crystal	space group	functional	result
monoclinic yttrium scandium tantalum oxide (YScTa2O8)	P2	DFT-LDA	cell volume 139.1 Å³; number of atoms in the cell 12
cubic cadmium(II) oxide	F-43m	GGA-PBEsol	unit cell volume (Z = 4) 130.1 Å³
hexagonal lead tungsten selenide (PbW17Se36)	P-6m2	r²SCAN+rVV10	cell volume 1140 Å³; number of formula units Z 1
tetragonal Ba5Sb2OTe	P4/mmm	GGA-PBEsol	unit cell volume (9 atoms) 334.0 Å³